Compound  Symmetry  Functional  Bulk modulus B0 [GPa]
sodium yttrium pyrophosphate  P2₁  DFT-r2SCAN  36
TiIrRhIn  I-4m2  PET-OMAD-S (machine-learned potential)  204
CaSn₃Te₄  Cmmm  r²SCAN+rVV10  45
Ti2VSe4  Cm  DFT-r2SCAN  66
La₂Mg₄IrAg  Amm2  DFT-r2SCAN  56
In₃O₂F₅  Pnma  DFT-r2SCAN  123
aluminum monoxide  Pnnm  DFT-r2SCAN  75
ZnBeTe₂  I-42d  DFT-r2SCAN  54